First-principles data

* FeAg (space group P4/mmm): r2SCAN (remark: doubtful: it includes the strain energy of another functional's geometry) alloy formation energy referenced to the Fm-3m phases of silver and iron 12.69 meV/atom